Nb<sub>3</sub>V<sub>8</sub>Mo in P3m1
functional: r²SCAN
ħω_p: 2.93 eV
r.m.s. Fermi speed: 2.81 ×10⁵ m/s
ρ<sub>0</sub> × λ: 17.2 ×10⁻¹⁶ Ω m²
minimum unscreened plasma frequency: 2.13 eV
max. plasma freq.: 3.26 eV
ρλ along the most favorable axis: 14.3 ×10⁻¹⁶ Ω m²

LaMgIn<sub>2</sub>Al in I-4m2
functional: r²SCAN
density of states at the Fermi level: 0.54 per eV per atom